Calculated properties

crystal, space group, system, method, result
TiSn3S4Se4, Cm, -3% uniaxial strain along [100], r²SCAN, strain energy 4.984 meV/atom; uniaxial stress σ (positive in tension) -2.092 GPa
HfWO4, P4/mmm, +1.5% uniaxial strain along [001], MACE-MPA-0 (machine-learned potential), strain energy 3.609 meV/atom; uniaxial stress σ (positive in tension) 7.095 GPa
"NbN electrode on HfO2/SiO2 (1.8 nm/1 nm) with 1 cap-plane Sr, 3 oxygen-plane N and 2 of the second-plane sites unoccupied", -, -, Tsu-Esaki tunnelling with the PBEsol/HSE06 barrier and PBEsol band mass, log₁₀ J_g -6.73 A/cm²
LiCaSb, F-43m, -, "r²SCAN, of the electrons alone, at long wavelengths", refractive index anisotropy (Δn) 0.000; RI 2.516
AlC2, P6/mmm, on the lattice of AlB2, PW91, DOS near E_F (about ±0.2 eV) 0.429 states/eV per atom; average band velocity magnitude at E_F 8.575 10⁵ m/s
WTaC2, P-6m2, -, PBEsol, atomic volume 10.8 Å3/atom
NaNbAs2O8, C2/m, -, r²SCAN+rVV10, mass density 4.09 g/cm3; atomisation energy per atom 4.98 eV atom⁻¹
HfSeTe, P3m1, "2D form, 3 layers", PBE+D3(BJ), cleaving energy 0.48 J/m^2
Cs4PtAu3, P2/m, -, "r²SCAN+rVV10, for the best-conducting or the mean polarisation", energy ħω_pl of the lowest plasma resonance (highest-conductivity or mean polarisation) 5.83 eV
In2Mg3N4, C2, -, r²SCAN, mass density 4.70 g/cm3; ΔE vs. competing phases 172 meV/atom; atomisation energy per atom 3.62 eV atom⁻¹
NbHfSe2Te2, P2/m, "sheet, 2 layers", rev-vdW-DF2, DOS near E_F (about ±0.2 eV) 0.563 states/eV per atom
CrCsF3, P3_121, -, r²SCAN+U, highest magnetic moment on any atom 3.09 μ_B
WGd2Ba3O9, P-3m1, -, r²SCAN+U, mass density 7.30 g/cm3
CuAu-ordered GaAlAs2, -, -, HSE06, calculated bandgap 1.71 eV
SnBa3O, P6_3/m, -, HSE06, E_form -1.47 eV atom⁻¹
Hf2Ni3S2, R-3m, -, PET-OMat-S (machine-learned potential), bulk modulus B_0 136 GPa